Calculated properties

Calculations on CaPd₉In₂ (P4/mmm) with DFT (r2SCAN) yield a bulk modulus B0 of 138 GPa.
Calculations on Sc₆Pd₅Ge (Immm) with DFT (r2SCAN) yield a bulk modulus B0 of 116 GPa.
With r2SCAN+U, we obtain for Sr₄MnTiO₈ (Cmmm) a bulk modulus B0 of 139 GPa.
With r2SCAN+U, we obtain for LiMnVO₄ (Cmcm) a bulk modulus B0 of 100 GPa.